[r²SCAN] SrCaAg2I6 (R-3): magnetic moment = 0.00 μB/formula unit
[GGA-PBEsol] LaCo (P6₃/mmc, hexagonal) (remark: doubtful; other calculations of this phase find no net moment): magnetic moment = 0.53 μB per formula unit
[r²SCAN] Cs2HfTa3O9F3 (P213): magnetic moment per formula unit = 0.00 μB
[GGA-PBE] NiO (Fm-3m) (remark: not the ground state): total spin moment = 1.97 μB per formula unit